DFT results

Compound & Space group & Theory & Result \\
\hline
CaAgP & P$\bar{6}$2m, #189 & r2SCAN & cell volume V 179.1 Å³; number of formula units Z 3 \\
Ti12Cu3Ni & I4/mmm & PBEsol & cell volume V (32 atoms) 483.5 Å³ \\
NbVO$_{5}$ & P4$_{2}$/m, #84 & r2SCAN & cell volume V 348.6 Å³; number of atoms in the cell 28 \\
MoSi2-type Ti2Zn & I4/mmm & PBEsol & cell volume V 93.94 Å³; number of atoms in the cell 6 \\
Pb$_{5}$Mg$_{2}$S$_{5}$Se$_{2}$ & R3m, #160 & r2SCAN & cell volume V (hexagonal axes) 1045 Å³; number of formula units Z 3 \\
C$_{7}$H$_{9}$FO$_{3}$ & P2$_{1}$2$_{1}$2$_{1}$, #19 & r2SCAN+rVV10 & cell volume V (80 atoms) 718.4 Å³ \\
Lu$_{4}$Se$_{3}$S & Pm$\bar{3}$m, #221 & r2SCAN & cell volume V (8 atoms) 170.8 Å³; volume per atom 21.35 Å³ \\
Li2CdGeSe2Te2 & Fmm2 & PBEsol & cell volume V (32 atoms) 859.6 Å³ \\
TiMoCN & R3m, #160 & PET-MAD-S 1.6 (machine-learned potential) & cell volume V (hexagonal axes, Z = 3) 120.2 Å³; volume per atom 10.02 Å³ \\
SrNdGaO$_{4}$ & P2$_{1}$/c, #14 & r2SCAN & cell volume V (Z = 4) 399.0 Å³ \\
Mg4S3Te & P-4m2 & HSE06 & cell volume V 200.3 Å³; number of formula units Z 1; volume per atom 25.03 Å³ \\
Mn$_{7}$GaN$_{2}$ & P4/mmm, #123 & r2SCAN & cell volume V (10 atoms) 124.6 Å³ \\
GeSiO$_{4}$ & Cmmm, #65 & PW91+U & cell volume V 106.3 Å³; number of atoms in the cell 12; volume per atom 8.855 Å³ \\
PtPdIn & C2/m, #12 & SG4 & cell volume V (12 atoms) 195.1 Å³ \\
SrAc2H4S2 & I4/mmm & r2SCAN & cell volume V (18 atoms) 345.4 Å³; volume per atom 19.19 Å³ \\
TlInTeS$_{4}$ & I$\bar{4}$, #82 & PET-OMAD-S (machine-learned potential) & cell volume V (14 atoms) 364.3 Å³ \\